Simulation summary

## Cs$_{3}$BaPb$_{2}$Br$_{9}$ in P$\bar{3}$m1
r2SCAN+rVV10 shifted to the HSE06 gap results
photon energy at which the direct absorption coefficient reaches 1 μm⁻¹: 3.76 eV
calculated offset of the absorption onset above the band gap: 0.10 eV
photon energy at which the direct absorption coefficient reaches 10 μm⁻¹: 4.04 eV
α$_{dir}$(589 nm): 0.00 per μm
limiting efficiency of a 0.5-micrometre-thick solar cell based on the direct absorption spectrum: 0.4 %

## LaCuSnSe$_{3}$ in Cmcm
r2SCAN+rVV10 results
EFG V$_{zz}$ (La): -3.84 ×10²¹ V/m²
La quadrupolar asymmetry parameter η$_{Q}$: 0.41
magnitude of the La quadrupole coupling constant: 19.1 MHz
highest zero-field quadrupole resonance frequency of the La nuclei: 4.03 MHz
EFG V$_{zz}$ (Cu): 0.69 ×10²¹ V/m²
Cu quadrupolar asymmetry parameter η$_{Q}$: 0.66

## Ru$_{2}$Ni$_{3}$Ag in P4/mmm, in the Fe$_{2}$Ni$_{3}$Ag lattice
r²SCAN results
remark: doubtful: it relaxed to a cell whose proportions differ from the given one's by over 8%
frequency of the lowest Γ-point optical mode (negative values denote imaginary frequencies): 109.6 cm^-1

## Mn2CoGe in F-43m, -3% biaxial strain in the (001) plane
GGA-PBEsol results
remark: doubtful: the cell isn't fully relaxed
average volume per atom: 11 Å³/atom